With r²SCAN, we obtain for YAgGa6 in P4/mmm a density of 6.68 g/cm³. Calculations on Cs2SrSnI6 in P21/m with r²SCAN yield a density of 4.37 g/cm³, a decomposition energy ΔEd (compound minus competing phases) of 1 meV atom⁻¹ and a cohesive energy Ec of 2.89 eV per atom.